DFT results

At the r²SCAN+rVV10 level, B1 PbTe (T/K = 300) shows an upper cut-off frequency enclosing 50% of the integrated spectral thermal conductivity κ(ω) of 41 1/cm and an upper cut-off frequency enclosing 90% of the integrated spectral thermal conductivity κ(ω) of 86 1/cm. At the r²SCAN+rVV10 level, C4H10ClF2N (P2_1/c, monoclinic) shows a Cl 3p orbital occupancy per atom of 5.7, a centre of gravity of the occupied Cl 3p states with respect to the top of the valence band of -0.21 eV, a F 2p orbital occupancy per atom of 5.3 and a centre of gravity of the occupied F 2p states with respect to the top of the valence band of -4.30 eV. According to r²SCAN+rVV10 and r²SCAN, ordered MgTe0.5S0.5 (R3m, rhombohedral) has a square of the largest thickness-shear coupling factor k of 2.8 %, a maximum e31,f of 0.22 C m⁻² and a max. energy harvesting FoM of 0.79 GPa. At the r²SCANh level, NF3·HF (Cm) shows a net spin moment of 0.00 Bohr magnetons per atom. According to r2SCAN, KO5PaTi (C2/c, monoclinic) has an effective electron mass at 7° to the c direction of 47 m₀. At the r²SCAN+rVV10 level, K5Pa3Se8 (R-3m, rhombohedral) shows a convex hull distance ΔE_hull of 44 meV per atom, a cohesive energy of 4.53 eV/atom, a crystal density of 5.15 g/cm³ and a heat of formation with spin-orbit effects included of -1.594 eV/atom. According to r2SCAN, ordered Cd0.25Hg0.5Zn0.25Te (I-4, tetragonal) has a mh* (harmonic average over directions) of 0.091 m₀. According to r2SCAN, the (100) surface of BiSbCl8 (Pnma) has an E_surf of 0.03 J/m2. At the sX-LDA level, hcp In (unrelaxed symmetry: Cmcm) shows a N(E) within ~0.2 eV of EF of 0.432 states/eV per atom and an average Fermi velocity of 14.14 10⁵ m/s. At the r2SCAN level, Al3Cu2NiSc2Y (Amm2, orthorhombic) shows an Im ε_inter at ħω = 0.5 eV of 69, an Im ε_inter at ħω = 0.75 eV of 33, an Im ε_inter at ħω = 1 eV of 25, an Im ε_inter at ħω = 1.25 eV of 18, an Im ε_inter at ħω = 1.5 eV of 18 and an Im ε_inter at ħω = 2 eV of 17. At the r2SCAN level, La3Rh9Si2Sn3 (P-62m, hexagonal) shows a (ρλ)_max (worst transport axis) of 80.1 ×10⁻¹⁶ Ω m². According to r2SCAN, Cu2O6RhTi (P-1, triclinic) has a net spin moment of 0.01 Bohr magnetons per atom.